Computed values

## F2OPt [Pca21, no. 29]
r2SCAN+rVV10 results
nearest neighbours (Pt–F): 1.89 Å
nearest neighbours (Pt–O): 1.97 Å